compound & space group & case & theory & result \\
\hline
Br$_{3}$Li$_{6}$N & #225 & - & DFT-r2SCAN & N 2p orbital occupancy per atom 5.1; band center ε_2p − E$_{VBM}$ of occupied N states -0.13 eV; Br 4p orbital occupancy per atom 5.7; band center ε_4p − E$_{VBM}$ of occupied Br states -3.50 eV \\
BaCu$_{2}$Si(11$\bar{2}$0) surface & #194 & 10.3 Å film & DFT-r2SCAN & WF 2.81 eV \\
Pd$_{2}$RhSb$_{4}$ & #12 & - & DFT-r2SCAN & average volume of rhodium atoms by Bader partitioning 18.2 Å3; average volume of palladium atoms by Bader partitioning 19.2 Å3; average volume of antimony atoms by Bader partitioning 23.5 Å3 \\
BaYZn2Ge2 & P-3m1 & - & DFT-r2SCAN & average QTAIM charge of Ba 1.20 e; average QTAIM charge of Y 1.70 e; average QTAIM charge of Zn -0.26 e; average QTAIM charge of Ge -1.19 e \\
AcClTl & #166 & - & r²SCAN shifted to the HSE06 gap with spin–orbit coupling & theoretical excess of the optical onset over the energy gap 0.06 eV; photon energy at which the direct absorption coefficient reaches 10 μm⁻¹ 1.25 eV; direct optical absorption coefficient α at λ = 589 nm 45 per μm; ideal PCE at 0.5 μm absorber thickness (direct transitions only) 25.8 % \\
Nb$_{5}$Zr & #65 & at 7.5 GPa & DFT-PBEsol & minimum optical phonon frequency ω$_{min}$ at the Γ point (imaginary modes negative) 100.9 1/cm \\
orthorhombic germanium monosulfide & #62 & at 600 K & r²SCAN+rVV10 & lattice thermal conductivity κ$_{L}$ in the a direction 0.97 W m-1 K-1; lattice contribution to the b-axis thermal conductivity 5.2 W m-1 K-1; κ$_{lat}$ (c axis) 2.0 W m-1 K-1 \\
BiLuTe$_{3}$ & #160 & - & r²SCAN with spin–orbit coupling & valence-band spin-splitting energy 160 meV; conduction band spin-splitting energy 360 meV; CB spin-splitting coefficient α 3.5 eV Å \\